Computed values

r2SCAN+rVV10 gives C8HCsN4O2 (space group P-1, No. 2) a quadrupole coupling size (H) of 0.185 MHz and a highest NQR line (H) of 0.148 MHz.
DFT (r2SCAN) predicts that La2MgGa4Al3 (space group P-4m2, No. 115) has a bulk modulus of 70 GPa.
DFT (r2SCAN) gives Y2TiInN (space group P4/mmm, No. 123) an electrons per atom (filled shells, In 5p) of 2.6, a band centre from the Fermi level (filled shells, In 5p) of -1.85 eV, an electrons per atom (filled shells, N 2p) of 4.2 and a band centre from the Fermi level (filled shells, N 2p) of -4.25 eV.
r2SCAN+rVV10 gives BaLaBi (space group I4/mmm, No. 139) a volume of 39.4 Å³ per atom.